Computed values

BaK₃ intermetallic [Fm-3m, cubic] by PBE+D4 -> volume of the conventional unit cell (Z = 4) 1129 Å³